{"compound": "BiGaInP", "space_group": "No. 9", "method": "MACE-MPA-0 (machine-learned potential)", "G_VRH [GPa]": 19.86, "Hill Young's modulus EH [GPa]": 52.50, "ν_VRH": 0.322, "polycrystalline longitudinal sound velocity [km/s]": 3.530, "transverse sound velocity vt of the polycrystalline aggregate [km/s]": 1.809, "Debye characteristic temperature from elastic data [K]": 196.3}
{"compound": "FeSi₂Ti₂", "space_group": "No. 12", "method": "DFT (r2SCAN)", "remark": "doubtful: the average over energy may be far from the value at the Fermi level itself, and can even change the other way", "DOS near EF (about ±0.4 eV) [states/eV per atom]": 0.597}
{"compound": "Br₉CsHf₂", "space_group": "No. 13", "method": "r²SCAN+rVV10 and r²SCAN", "strongest infrared line wavenumber [cm^-1]": 221, "IR intensity of the most intense mode [km/mol]": 266, "infrared intensity sum [km/mol]": 1118, "highest polar longitudinal optical phonon frequency [cm^-1]": 251}
{"compound": "O₂Sr", "space_group": "No. 15", "method": "DFT (r2SCAN)", "energy above the hull (EAH) [meV per atom]": 0.0, "crystal binding energy relative to isolated atoms [eV per atom]": 4.59, "mass per unit volume [g/cc]": 4.53, "measured": "O2Sr (I4/mmm): density 4.78 g/cm³"}